Calculated properties

Q: What does DFT (PBE) give for Sb₂AsPO₁₀ (C2) ([001] axis strained uniaxially by -1.5%)?
A: The longest distance from P to its first shell of neighbours is 1.559 Å and the mean transverse strain is 0.111 %.